Computed values

MgAgP in P4/nmm, No. 129 was studied in LDA, where its frequency of the lowest Γ-point optical mode (negative values denote imaginary frequencies) equals 64.78 cm^-1.

MoRuIrO₆ in P3m1, No. 156 was studied in PET-OMat-S (machine-learned potential), where its frequency of the lowest Γ-point optical mode (negative values denote imaginary frequencies) equals 144.6 cm^-1.

silver thioarsenate in I4̄2m, No. 121 was studied in SevenNet-0 (machine-learned potential), where its frequency of the lowest Γ-point optical mode (negative values denote imaginary frequencies) equals 16.25 cm^-1.

hexagonal diamond silicon in P6₃/mmc, No. 194 ([11̄00]–[0001] shear strain: +1.5%) was studied in PET-MAD-S 1.6 (machine-learned potential), where its frequency of the lowest Γ-point optical mode (negative values denote imaginary frequencies) equals 119.5 cm^-1.